Q: What does DFT (PBEsol) give for YRhPt [Imma] (in the LaRhPt lattice)?
A: The bulk resistivity at room temperature is 46 μΩ cm.

Task: estimate the DFT (PBEsol) result for Ca3InO [Pm-3m] (external pressure of 2 GPa).
Answer: bulk resistivity at room temperature 44 μΩ cm

Q: What does DFT (PBEsol) give for AuAl [P2_1/m]?
A: The bulk resistivity at room temperature is 11 μΩ cm.
In experiments on it, the resistivity is 12.4 μΩ cm (monoclinic B31).

Task: estimate the DFT (PBEsol) result for Ti2NbAl3 [P-3m1].
Answer: bulk resistivity at room temperature 43 μΩ cm